Computed values

With r2SCAN meta-GGA, we obtain for Ti3Rh5Pd (P63/mcm) a plasma frequency of 3.03 eV, a rms Fermi velocity of 2.79 ×10⁵ m/s, a resistivity times mean free path of 16.3 ×10⁻¹⁶ Ω m², a lowest plasma frequency of 2.63 eV, a highest plasma frequency of 3.70 eV and a resistivity times mean free path along best axis of 10.3 ×10⁻¹⁶ Ω m².